Simulation summary

EuVP$_{2}$O$_{8}$ (C2/m) was studied in r²SCAN+U, where its average Bader charge of Eu equals 2.06 e, its average Bader charge of V equals 2.18 e, its average Bader charge of P equals 3.89 e and its average Bader charge of O equals -1.50 e.
Within r2SCAN meta-GGA, La$_{4}$CaSi$_{3}$O$_{13}$ (P6$_{3}$) is found to have an average Bader charge of Ca of 1.64 e, an average Bader charge of La of 2.22 e, an average Bader charge of Si of 3.30 e and an average Bader charge of O of -1.57 e.
Co$_{21}$Zr$_{2}$B$_{6}$ (Fm$\bar{3}$m) was studied in r2SCAN meta-GGA, where its average Bader charge of Zr equals 1.61 e, its average Bader charge of Co equals 0.00 e and its average Bader charge of B equals -0.52 e.
Within r2SCAN meta-GGA, Cu$_{5}$Pd$_{7}$Y (Imm2) is found to have an average Bader charge of Y of 1.86 e, an average Bader charge of Pd of -0.34 e and an average Bader charge of Cu of 0.10 e.
CuPaGe (P$\bar{6}$m2) was studied in r2SCAN meta-GGA, where its average Bader charge of Pa equals 1.60 e, its average Bader charge of Cu equals -0.67 e and its average Bader charge of Ge equals -0.92 e.
GaPt$_{4}$Ca$_{2}$Si$_{3}$ (P$\bar{4}$m2) was studied in r2SCAN meta-GGA, where its average Bader charge of Ca equals 1.44 e, its average Bader charge of Pt equals -1.53 e, its average Bader charge of Ga equals 0.59 e and its average Bader charge of Si equals 0.88 e.
α-Pd$_{3}$Nb was studied in r2SCAN meta-GGA, where its average Bader charge of Nb equals 1.50 e and its average Bader charge of Pd equals -0.50 e.
K6NbP4 (P63mc) was studied in r²SCAN+rVV10, where its average Bader charge of K equals 0.76 e, its average Bader charge of Nb equals 1.45 e and its average Bader charge of P equals -1.50 e.
Within r2SCAN meta-GGA, ZrTi2Bi (Cmcm) is found to have an average Bader charge of Zr of 1.10 e, an average Bader charge of Ti of 0.33 e and an average Bader charge of Bi of -1.76 e.
Within r2SCAN meta-GGA, ScGeF$_{7}$ (P2$_{1}$/m) is found to have an average Bader charge of Sc of 2.33 e, an average Bader charge of Ge of 2.85 e and an average Bader charge of F of -0.74 e.
Na2AuInI6 (R3) was studied in r²SCAN+rVV10, where its average Bader charge of Na equals 0.86 e, its average Bader charge of Au equals 0.04 e, its average Bader charge of In equals 1.21 e and its average Bader charge of I equals -0.50 e.
Pd$_{2}$GeSb (P2$_{1}$/c) was studied in r2SCAN meta-GGA, where its average Bader charge of Pd equals -0.37 e, its average Bader charge of Ge equals 0.35 e and its average Bader charge of Sb equals 0.39 e.
Within r²SCAN+U, NpFr$_{2}$O$_{2}$Br$_{4}$ (P2$_{1}$/c) is found to have an average Bader charge of Fr of 0.89 e, an average Bader charge of Np of 2.62 e, an average Bader charge of O of -0.89 e and an average Bader charge of Br of -0.65 e.
LiRaPo2 (P4/nmm) was studied in r²SCAN+rVV10, where its average Bader charge of Li equals 0.87 e, its average Bader charge of Ra equals 1.37 e and its average Bader charge of Po equals -1.12 e.
Within r2SCAN meta-GGA, Ni$_{9}$NbGe$_{2}$ (P4/mmm) is found to have an average Bader charge of Nb of 1.29 e, an average Bader charge of Ni of -0.18 e and an average Bader charge of Ge of 0.17 e.
TaRhPdPt (I-4m2) was studied in r2SCAN meta-GGA, where its average Bader charge of Ta equals 1.69 e, its average Bader charge of Rh equals -0.43 e, its average Bader charge of Pd equals -0.38 e and its average Bader charge of Pt equals -0.87 e.
Within r²SCAN+rVV10, Na3LaSc2Se6 (C2/m) is found to have an average Bader charge of Na of 0.86 e, an average Bader charge of La of 1.83 e, an average Bader charge of Sc of 1.83 e and an average Bader charge of Se of -1.34 e.
Y$_{2}$GeO$_{5}$ (P2$_{1}$/c) was studied in r2SCAN meta-GGA, where its average Bader charge of Y equals 2.27 e, its average Bader charge of Ge equals 2.44 e and its average Bader charge of O equals -1.39 e.
C$_{16}$H$_{13}$AuCl$_{4}$N$_{2}$ (Pc) was studied in r²SCAN+rVV10, where its average Bader charge of N equals -1.36 e, its average Bader charge of H equals 0.13 e, its average Bader charge of Au equals 0.85 e, its average Bader charge of C equals 0.12 e and its average Bader charge of Cl equals -0.43 e.
Sr$_{2}$P$_{3}$ (P2$_{1}$/c) was studied in r²SCAN+rVV10, where its average Bader charge of Sr equals 1.42 e and its average Bader charge of P equals -0.95 e.
CuPd$_{7}$As$_{2}$ (I4/mmm) was studied in r2SCAN meta-GGA, where its average Bader charge of Pd equals -0.10 e, its average Bader charge of Cu equals 0.30 e and its average Bader charge of As equals 0.19 e.
ZnZrSc$_{2}$ (Imm2) was studied in r2SCAN meta-GGA, where its average Bader charge of Sc equals 1.18 e, its average Bader charge of Zr equals -0.59 e and its average Bader charge of Zn equals -1.76 e.
Hf4Ni2SbAs (Pm) was studied in r2SCAN meta-GGA, where its average Bader charge of Hf equals 1.48 e, its average Bader charge of Ni equals -1.50 e, its average Bader charge of Sb equals -1.36 e and its average Bader charge of As equals -1.57 e.
FeSc$_{2}$GeC (P4/mmm) was studied in r2SCAN meta-GGA, where its average Bader charge of Sc equals 1.62 e, its average Bader charge of Fe equals 0.32 e, its average Bader charge of Ge equals -1.61 e and its average Bader charge of C equals -1.94 e.
Within r²SCAN+rVV10, Cu$_{3}$TlTe$_{3}$ (R$\bar{3}$) is found to have an average Bader charge of Tl of 0.47 e, an average Bader charge of Cu of 0.22 e and an average Bader charge of Te of -0.37 e.
CaSc3Rh4 (R-3m) was studied in r2SCAN meta-GGA, where its average Bader charge of Ca equals 1.24 e, its average Bader charge of Sc equals 1.56 e and its average Bader charge of Rh equals -1.48 e.
Zr$_{6}$C$_{2}$N (P4$_{2}$/mnm) was studied in r2SCAN meta-GGA, where its average Bader charge of Zr equals 1.14 e, its average Bader charge of C equals -2.41 e and its average Bader charge of N equals -2.03 e.
Within r2SCAN meta-GGA, Mg2AgAu4Sn (R-3m) is found to have an average Bader charge of Mg of 1.64 e, an average Bader charge of Ag of 0.08 e, an average Bader charge of Au of -0.98 e and an average Bader charge of Sn of 0.55 e.
ZrPd2Pt8 (C2/m) was studied in r2SCAN meta-GGA, where its average Bader charge of Zr equals 1.96 e, its average Bader charge of Pd equals 0.11 e and its average Bader charge of Pt equals -0.27 e.
PaNI (R$\bar{3}$m) was studied in r²SCAN+rVV10, where its average Bader charge of Pa equals 2.24 e, its average Bader charge of N equals -1.66 e and its average Bader charge of I equals -0.58 e.
Within r²SCAN+rVV10, rock-salt BaTe is found to have an average Bader charge of Ba of 1.42 e and an average Bader charge of Te of -1.42 e.
C$_{22}$H$_{18}$ (P$\bar{1}$) was studied in r²SCAN+rVV10, where its average Bader charge of C equals -0.03 e and its average Bader charge of H equals 0.03 e.